Computed values

| Compound | Symmetry | Functional | Remark | Result |
|---|---|---|---|---|
| ZrAuB | Cmcm, orthorhombic | DFT-r2SCAN | - | plasma frequency 4.13 eV; v_F,rms 6.11 ×10⁵ m/s; ρλ 18.4 ×10⁻¹⁶ Ω m²; lowest plasma frequency ω_p 2.31 eV; maximum plasma frequency 5.06 eV; resistivity scaling figure of merit ρλ for the best axis 12.1 ×10⁻¹⁶ Ω m² |
| perovskite CaSnO3(001) grown on cubic AlAs(110) | - | r2SCAN+rVV10 | - | work per unit area to separate the interface into two free surfaces 2.02 J/m2; shortest interfacial contact distance 1.84 Å; interfacial dipole shift -1.11 eV |
| ErYMgS4 | Imma, orthorhombic | DFT-HSE06 | 4f levels left out | calculated E_g (direct) 2.78 eV |
| LiCaGe | Pnma, orthorhombic | DFT-r2SCAN | - | λ at the reflectance dip 530 nm; reflectivity at the dip wavelength 27 % |